Computed values

With PET-OMat-S (machine-learned potential), we obtain for chalcopyrite MgSnAs2 a unit cell volume of 458.0 Å³ and a number of formula units Z of 4.
Calculations on BaGa2GeS6 [P1] with r2SCAN yield a unit cell volume of 475.6 Å³ and a number of atoms in the cell of 20.
Calculations on SrRh2Ga2 [Fddd] with PBEsol yield a unit cell volume (Z = 8) of 801.5 Å³.
With rigid-ion Morse (force field), we obtain for SnGeO4 [P21/c] a unit cell volume (12 atoms) of 127.4 Å³.
Calculations on Na2H2BiI [Pm] with PBEsol yield a unit cell volume (6 atoms) of 140.1 Å³.
Calculations on V3Ru4Ni [I4/mmm] with PBEsol yield a unit cell volume (Z = 2) of 205.6 Å³.
With HSE06, we obtain for Ag4AlIr3(SO4)8 [C2/m] a unit cell volume (Z = 2) of 1255 Å³.
Calculations on HfPdGe2 [P4/mmm] with N12 yield a unit cell volume (Z = 1) of 64.76 Å³.
Calculations on Pb4SSe3 [Pmmm] with MACE-MPA-0 (machine-learned potential) yield a unit cell volume of 236.1 Å³ and a number of atoms in the cell of 8.
With PBEsol, we obtain for Li2ZnAl2O5 [Cc] a unit cell volume (40 atoms) of 417.6 Å³.
Calculations on ZrTi2O [Cmmm] with PBE yield a unit cell volume of 242.8 Å³, a number of formula units Z of 4 and a volume per atom of 15.18 Å³.
With r2SCAN, we obtain for Mg3NbAu4 [P4/mmm] a unit cell volume of 139.2 Å³ and a number of atoms in the cell of 8.
Calculations on ZrNb2CN2 [C2/m] with r2SCAN yield a unit cell volume of 137.3 Å³ and a number of formula units Z of 2.
Calculations on SeS3 [Im-3m] with MACE-MPA-0 (machine-learned potential) yield a unit cell volume (8 atoms) of 150.6 Å³ and a volume per atom of 18.82 Å³.
Calculations on Zr2RuCo3 [R-3m] with MACE-MPA-0 (machine-learned potential) yield a unit cell volume (hexagonal axes, 18 atoms) of 262.7 Å³.
Calculations on ZnAs2F12 [P-1] with PET-MAD-S 1.6+D3(BJ) (machine-learned potential) yield a unit cell volume (15 atoms) of 179.1 Å³ and a volume per atom of 11.94 Å³.